PET-OMAD-S (machine-learned potential) predicts that Li2HF (C2/m) has a cell volume V of 192.4 Å³ and a number of atoms in the cell of 24.
r2SCAN gives Ru2NbTa (P4/mmm) a cell volume V of 63.44 Å³ and a number of formula units Z of 1.
PBEsol predicts that AlGa3InP5 (R3m) has a volume of the conventional unit cell (hexagonal axes, 30 atoms) of 635.7 Å³ and a volume per atom of 21.19 Å³.
r²SCAN+rVV10 predicts that ReTlOCl5 (Ama2) has a unit cell volume of 837.8 Å³ and a number of atoms in the cell of 32.
rev-vdW-DF2 predicts that ZnCuTiMg (F-43m) has a unit-cell volume (Z = 4) of 247.3 Å³.
r2SCAN predicts that PbW9As2 (P4/mmm) has a volume of the unit cell of 206.0 Å³, a number of formula units Z of 1 and a volume per atom of 17.17 Å³.
HSE06 predicts that Fe2CeP2 (I4/mmm) has a conventional cell volume (10 atoms) of 137.8 Å³.
PBE predicts that WHfC (P3m1) has a volume of the unit cell of 42.44 Å³ and a number of formula units Z of 1.
r2SCAN gives AlMo4N5 (I-4) a unit cell volume (Z = 2) of 196.4 Å³.
r2SCAN gives Yb3AsN (Pm-3m) a volume of the unit cell (5 atoms) of 101.5 Å³ and a volume per atom of 20.31 Å³.
r2SCAN gives SnZn4SSe4 (R3m) a unit cell volume (hexagonal axes) of 594.8 Å³, a number of atoms in the cell of 30 and a volume per atom of 19.83 Å³.
HSE12s gives TiAs (P-6m2) a volume of the conventional unit cell of 34.49 Å³ and a number of formula units Z of 1.
LDA predicts that Pb2Sn2S3Se (Pmmm) has a cell volume of 197.9 Å³, a number of formula units Z of 1 and a volume per atom of 24.74 Å³.
PET-MAD-S 1.6+D3(BJ) (machine-learned potential) gives AlNaH4 (Cmcm) a unit-cell volume (24 atoms) of 302.6 Å³.
PBEsol predicts that Cd2As3P (C2) has a volume of the conventional unit cell of 286.5 Å³ and a number of atoms in the cell of 12.
PBEsol gives KBC (P63/mmc) a unit cell volume of 67.84 Å³, a number of atoms in the cell of 6 and a volume per atom of 11.31 Å³.
r²SCAN+rVV10 predicts that SnRh2Te (P21/c) has a cell volume (32 atoms) of 610.9 Å³.
LDA gives HgCaAsCl (R-3m) a cell volume (hexagonal axes, 24 atoms) of 547.5 Å³.
PET-OMat-S (machine-learned potential) predicts that SnIn2PdAu4 (Pmm2) has a volume of the unit cell of 166.2 Å³, a number of atoms in the cell of 8 and a volume per atom of 20.78 Å³.
MACE-MPA-0 (machine-learned potential) predicts that RhIr3Y2 (R-3m) has a volume of the unit cell (hexagonal axes, Z = 3) of 327.8 Å³.
r2SCAN gives Mo4VTa5 (P4/mmm) a cell volume (Z = 1) of 165.9 Å³.
Stillinger-Weber (force field) predicts that Cd5Zn3SSe7 (R3m) has a volume of the unit cell (hexagonal axes, 48 atoms) of 1217 Å³.
GFN1-xTB (tight binding) gives AlGa2InP4 (Amm2) a volume of the unit cell (16 atoms) of 366.7 Å³.
MACE-MPA-0 (machine-learned potential) predicts that Al3RhRu3Nb (Amm2) has a volume of the conventional unit cell of 228.6 Å³ and a number of atoms in the cell of 16.